{"formula": "monoclinic Mg11PtW12O48", "sg": "C2", "xc": "r²SCANh", "cell volume V [Å³]": 1574, "number of formula units Z": 2}